According to r²SCAN+rVV10, SeOF in P1 has a hole effective mass along the b axis of 0.93 m0, a hole eff. mass (6° from bc-plane normal) of 2.1 m0 and a hole effective mass m$_h$* normal to the (001) plane of 24 m0.